Computed values

According to DFT (r2SCAN), Y2FeNi9 [Cmmm] has a C11 of 248 GPa, a C12 of 112 GPa, a C13 of 98.7 GPa, a C22 of 261 GPa, a C23 of 102 GPa and a C33 of 307 GPa. At the DFT (r2SCAN) level, La3MgPt8 [R3m] shows a ρλ figure of merit along the worst transport axis of 27.9 ×10⁻¹⁶ Ω m². At the DFT (r2SCAN) level, NdBi2O4Br [P4/mmm] (at 300 K) shows a κph ∥ a of 8.6 W m-1 K-1, a phonon thermal conductivity along b of 8.6 W m-1 K-1 and a lattice part of the thermal conductivity along c of 1.3 W m-1 K-1. At the DFT (r2SCAN) level, Sc2IrGe2 [C2/m] shows a ρλ figure of merit along the worst transport axis of 34.8 ×10⁻¹⁶ Ω m². At the hybrid DFT (HSE06) level, CoNi8 [I4/mmm] shows a volume per atom of 11.2 Å³ per atom. At the DFT (r2SCAN) level, a self-trapped electron polaron in marcasite-type RuTe2 [Pnnm] (remark: no self-trapped carrier was found) shows a trapping energy of 0.00 eV. At the r2SCAN+rVV10 level, MgSc2SiSe6 [P-1] shows a calculated bandgap of 0.89 eV. At the hybrid DFT (HSE06) level, Ag2BeSiSe4 [I-4] shows a calculated bandgap of 2.44 eV. At the r2SCAN+rVV10 level, Tl2PtRh2Se6 [C2/m] shows a principal EFG component Vzz at the Tl site of -12.2 ×10²¹ V/m², a quadrupole asymmetry parameter for thallium of 0.13, a principal EFG component Vzz at the Rh site of 3.53 ×10²¹ V/m² and a quadrupole asymmetry parameter for rhodium of 0.33. At the r2SCAN+rVV10 level, Ca2PbGeCl8 [P2/m] shows a ΔE_hull of 56 meV/atom, an atomization energy per atom of 3.80 eV/atom, a calculated density of 3.20 g/cm3 and a spin-orbit-corrected formation energy per atom of -1.928 eV/atom. According to r2SCAN+U+rVV10, V3O7 [Pmmn] has an upper limit of the phonon spectrum of 1104 cm^-1, a maximum ωLO(Γ) of 1094 cm^-1, a DOS-weighted average phonon frequency ωav of 428 cm^-1, a Debye temperature from the mean phonon frequency of 821 K, a width of the largest phonon bandgap of 151 cm^-1 and a zero-point energy (ZPE) of 79.6 meV/atom. According to PET-OMat-S (machine-learned potential), the (100) HfTaAg surface [P4/nmm] (13.5 Å film) has a surface energy σ of 1.89 J m-2. According to DFT (r2SCAN), HgAl2Se4 [Fd-3m] has a root-mean-square displacement of Hg along one axis at 0 K of 0.040 angstrom, a root-mean-square displacement of Al along one axis at 0 K of 0.056 angstrom and a root-mean-square displacement of Se along one axis at 0 K of 0.041 angstrom. At the r2SCAN+rVV10 level, Rb2MnS2 [Ibam] shows an rms displacement u_rms of Rb along [100] at T = 298 K of 0.157 angstrom, an RMS atomic displacement (Rb, b axis, 298 K) of 0.155 angstrom, an rms vibrational amplitude of rubidium in the c direction at 298 K of 0.143 angstrom, an rms displacement u_rms of Mn along [100] at T = 298 K of 0.126 angstrom, an RMS atomic displacement (Mn, b axis, 298 K) of 0.130 angstrom and an rms vibrational amplitude of manganese in the c direction at 298 K of 0.115 angstrom. According to rMS-RPBEl, VNiSi [Pnma] has a density of states within about 0.4 eV of the Fermi energy of 0.728 states/eV per atom. At the r2SCAN+SOC level, BiOsSe [P21/c] shows an energy separation of the spin-split valence bands of 0.00 meV, a k-linear spin-splitting coefficient of the valence band of 0.00 eV Å, a spin-orbit-induced spin splitting in the conduction band of 0.00 meV and a CB spin-splitting coefficient α of 0.00 eV Å.